Computed values

1. rhombohedral zinc tin arsenide (ZnSnAs2) (#160): r²SCAN+rVV10 cell volume V (hexagonal axes) 299.4 Å³, number of atoms in the cell 12, volume per atom 24.95 Å³